First-principles data

Crystal  Symmetry  System  Functional  Result
YZr5O12 (yttrium zirconium oxide)  P1  -  r2SCAN  me* 5.70 m₀
monoclinic hafnium(IV) oxide  -  Y(Hf)–Al(Hf) pair  r2SCAN  lowest total energy found for defects 4.54 Å apart minus that of the nearest pair in the -2 charge state 0.22 eV